compound, symmetry, functional, lowest optical vibration [cm⁻¹], "highest vibration at Γ, with the longitudinal shift [cm⁻¹]"
orthorhombic BaSbTe3, No. 19, r2SCAN+rVV10, 24, 165